Simulation summary

crystal  space group  theory  result
Lu2RbF7  #127  PBE  unit cell volume (Z = 2) 322.4 Å³; volume per atom 16.12 Å³
chromic anhydride  #152  r2SCAN+rVV10  unit cell volume 164.5 Å³; number of atoms in the cell 12
BaNb4O11  P6322  r²SCAN  unit cell volume (Z = 2) 433.0 Å³
tricesium bismuthide  #225  r2SCAN+rVV10  unit cell volume (Z = 4) 783.4 Å³; volume per atom 48.96 Å³
Rb2Cs  #194  r²SCAN  unit cell volume (Z = 2) 625.2 Å³; volume per atom 104.2 Å³
Bi4O5Se  #12  PBEsol  unit cell volume 704.0 Å³; number of formula units Z 4
HgMg3Te4  #215  B1WC  unit cell volume 266.3 Å³; number of formula units Z 1; volume per atom 33.29 Å³
InNaRb2As2  #72  r2SCAN+rVV10  unit cell volume (Z = 4) 734.2 Å³; volume per atom 30.59 Å³
Ni2Pt  #12  MEAM (force field)  unit cell volume (Z = 4) 148.1 Å³
Mg4CsSbAs2  #123  HSE06  unit cell volume 231.8 Å³; number of atoms in the cell 8
VCrPb2O6  #11  r2SCAN+U  unit cell volume 278.8 Å³; number of formula units Z 2
HgPb3S2Se2  #160  HSE06  unit cell volume (hexagonal axes, 24 atoms) 641.6 Å³; volume per atom 26.73 Å³
half-Heusler BiRhHf  -  r²SCAN  unit cell volume 259.6 Å³; number of formula units Z 4
Cu2HgPbSe2Te2  C2  PET-MAD-S 1.6 (machine-learned potential)  unit cell volume 453.1 Å³; number of formula units Z 2
ScZnGe  Pnma  PBE  unit cell volume 212.2 Å³; number of formula units Z 4
PbPtZr6  #200  r²SCAN  unit cell volume (8 atoms) 171.1 Å³
Ga3InY4Se2  #6  HSE06  unit cell volume 232.0 Å³; number of formula units Z 1; volume per atom 23.20 Å³
α-trigermanium tetranitride  -  r²SCAN  unit cell volume (28 atoms) 347.2 Å³; volume per atom 12.40 Å³
LaOH  #216  SevenNet-0 (machine-learned potential)  unit cell volume (Z = 4) 181.7 Å³
B19 RhMo  -  PET-MAD-S 1.6 (machine-learned potential)  unit cell volume 57.97 Å³; number of formula units Z 2
ordered Hf0.5Zr0.5O2  #59  PBE  unit cell volume 137.3 Å³; number of atoms in the cell 12
bcc elemental tantalum  -  PBEsol  unit cell volume 35.34 Å³; number of atoms in the cell 2
Ge2ZrTiO6  #107  r²SCAN  unit cell volume 268.2 Å³; number of formula units Z 2
scandium(III) bromide  #148  PET-OMAD-S+D3(BJ) (machine-learned potential)  unit cell volume (hexagonal axes, Z = 6) 661.1 Å³; volume per atom 27.54 Å³
PtPb4C4Sn  #156  PBEsol  unit cell volume 191.1 Å³; number of formula units Z 1
GaInS3  #8  PET-OMat-S (machine-learned potential)  unit cell volume (10 atoms) 252.5 Å³
KSeAsS  #9  MACE-MPA-0 (machine-learned potential)  unit cell volume 540.3 Å³; number of formula units Z 4
ZnYbTlCl7  #2  r²SCAN  unit cell volume (Z = 4) 1185 Å³
CdSnZn2Te4  C2/m  PBEsol  unit cell volume 405.9 Å³; number of atoms in the cell 16
Al5Mg  #1  r²SCAN  unit cell volume (6 atoms) 101.5 Å³
CsTi3Si2O(PO4)6  C2/c  r2SCAN+U  unit cell volume 2066 Å³; number of formula units Z 4
MoNi3Ge2Si2  Pm  PBEsol  unit cell volume (8 atoms) 106.1 Å³; volume per atom 13.26 Å³